We ran SCAN+rVV10 on a MgPbSnS3(11-20) slab [#156] (9.9 Å film) (remark: doubtful: it includes the strain energy of another functional's geometry) and found that its surface energy is 0.5 J/m². When La5Ge2Si [#140] is calculated with r2SCAN, the formation energy is -0.8 eV per atom. When the O 1s core level of aluminium tetraoxycarbide [#36] (reference: IrO2, in space group 136) is calculated with r2SCAN, the binding energy from the valence band top is 529.60 eV, the binding energy shift is -0.40 eV, the initial state part of the shift is -3.06 eV and the screening part of the shift is 2.66 eV. We ran PBEsol on RbKMgH4 [I4mm] (remark: without LO-TO splitting) and found that its highest zone-center phonon frequency is 1116 cm⁻¹. We ran r2SCAN on La2NiSnN [P21/m] and found that its elastic constant (C11) is 115 GPa, its elastic constant (C12) is 59.7 GPa, its elastic constant (C13) is 41.5 GPa, its elastic constant (C22) is 118 GPa, its elastic constant (C23) is 69.9 GPa and its elastic constant (C33) is 119 GPa. When Fe5Pt4 [I4/mmm] is calculated with r2SCAN, the bulk modulus is 207 GPa. When trigonal SrGeTeO6(11-20) with an orthorhombic Cu3Sn(001) overlayer is calculated with r2SCAN+rVV10 (remark: this method failed a lab check: work of separation), the work of separation is 1.40 J/m². When Na2SnTeO6 [R3] (+1% uniaxial strain along [0001]) is calculated with HSE06, the theoretical smallest direct gap is 4.531 eV. When Y8ZnTe4Se3 [#166] is calculated with r2SCAN+rVV10, the bulk modulus is 69 GPa. We ran r2SCAN+U on SrCoCmO4 [#107] and found that its quadrupole coupling size (Co) is 24.8 MHz and its highest NQR line (Co) is 5.30 MHz. We ran r2SCAN shifted to the HSE06 gap on YRhO3 [#63] and found that its refractive index at 589 nm (along a) is 2.58, its refractive index at 589 nm (along b) is 2.45 and its refractive index at 589 nm (along c) is 2.51. We ran r2SCAN on Ti4GaAlC2 [#187] (remark: metallic, and in good metals electrons carry most of the heat) and found that its bulk over shear modulus is 1.22, its longitudinal sound speed is 8.12 km/s, its transverse sound speed is 5.08 km/s, its mean sound speed is 5.59 km/s, its Debye temperature is 695 K and its minimum lattice thermal conductivity is 1.8 W/(m K). We ran r2SCAN on CaNi5Cu7 [#44] and found that its mean Bader charge (Ca) is 1.38 e, its mean Bader charge (Ni) is -0.23 e and its mean Bader charge (Cu) is -0.04 e. When LiOsCl6 [#2] is calculated with LDA, the largest spin moment on one atom is 1.549 μB. When Li2YLuSeS3 [#6] is calculated with LDA, the theoretical band gap is 1.7 eV. When Cu2Ga3 [P-3m1] is calculated with PBEsol (remark: without LO-TO splitting), the highest zone-center phonon frequency is 232 cm⁻¹. We ran r2SCAN+U on YBiFe2O6 [#146] (remark: without LO-TO splitting) and found that its highest zone-center phonon frequency is 657 cm⁻¹. We ran r2SCAN on CsCa(NO2)3 [#146] and found that its electronic permittivity is 2.50, its ionic permittivity is 2.51, its refractive index is 1.58, its birefringence is 0.015, its reflectance below the gap is 0.051 and its electronic polarisability is 13.4 Å³ per formula unit. We ran r2SCAN+rVV10 on orthorhombic ZrSi(010) with a rock-salt PaAs(100) overlayer and found that its work of separation is 2.14 J/m², its shortest distance across is 2.67 Å and its contact potential is -1.25 eV. We ran r2SCAN shifted to the HSE06 gap on LaHfSbO6 [#163] and found that its refractive index at long wavelengths is 1.90, its electronic permittivity is 3.62, its refractive index at 589 nm is 1.93, its birefringence at long wavelengths is 0.060, its birefringence at 589 nm is 0.064 and its Abbe number is 45. When Mg6Ir5Zn [#65] is calculated with r2SCAN, the volume is 15 Å³ per atom. We ran r2SCAN on KCa3SbO6 [#167] and found that its theoretical least direct gap with spin-orbit coupling is 3.92 eV. When Ho6WO12 [#148] is calculated with r2SCAN, the mean electron effective mass is 7.40 electron masses. When a Sc3AsTe3(310) slab [#221] is calculated with r2SCAN+rVV10 (remark: perhaps lowered by a distortion), the surface energy is 0.6 J/m². We ran r2SCAN on Ta6Nb3Zn [P21/m] and found that its states at the Fermi level per eV per atom of its element (Ta 5d) is 0.91, its states at the Fermi level per eV per atom of its element (Nb 4d) is 0.93 and its states at the Fermi level per eV per atom of its element (Zn 3d) is 0.028. We ran PBEsol+DMFT on Be4ZrTi [#71] and found that its largest lasting moment of a d shell in the paramagnet is 0.220 μB, its largest instantaneous moment of a d shell is 1.721 μB and its mass enhancement of the quasiparticles is 1.104. When Cs2RbCoCl6 [#225] is calculated with r2SCAN+U+rVV10, the field gradient Vzz (Cs) is 0.00 ×10²¹ V/m², the field gradient Vzz (Rb) is 0.00 ×10²¹ V/m², the field gradient Vzz (Co) is 0.00 ×10²¹ V/m², the field gradient Vzz (Cl) is 16.9 ×10²¹ V/m², the field gradient's asymmetry (Cl) is 0.00 and the quadrupole coupling size (Cl) is 33.3 MHz. When Ba3YGa2O8 [#12] is calculated with r2SCAN, the magnetisation is 0.051 T. We ran r2SCAN on an orthorhombic Gd2TiO5(210) slab (outermost layer 3 O, subsurface O) and found that its surface energy is 0.9 J/m². We ran r2SCAN on MgTaCoRu [#216] and found that its unscreened plasma energy of free electrons is 2.28 eV, its lowest plasmon is 16.14 eV, its sunlight absorbed by an opaque piece is 46 %, its daylight through a 10 nm film is 20 % and its mean interband ε2 from 800 to 2500 nm is 37. We ran HSE06 on TaNi4 [I4/m] (remark: without LO-TO splitting) and found that its highest zone-center phonon frequency is 245 cm⁻¹. We ran r2SCAN+rVV10 on LaAg3Sb2 [#51] and found that its net magnetic moment is 0.0 μB per atom.